DFT results

MgCd₂S₃ (110) (Cmc2₁) (top layer MgCdS₂, then MgCdS₂, from the bulk band edges) was studied in DFT-HSE06, where its E_vac − E_CBM equals 3.95 eV.

Within DFT-r2SCAN, TaTiCo₂Pt₂Al₂ (P2/m) (2 + 2 superlattice) is found to have an average distance from Ti to its 12 nearest neighbors of 2.715 Å and an average distance from Ta to its 12 nearest neighbors of 2.732 Å.